Calculated properties

Within r2SCAN+rVV10, rock-salt PbSe is found to have a volume of the conventional unit cell (8 atoms) of 231.5 Å³.
triclinic O5VW in P1 was studied in PBEsol, where its volume of the conventional unit cell (Z = 1) equals 88.20 Å³.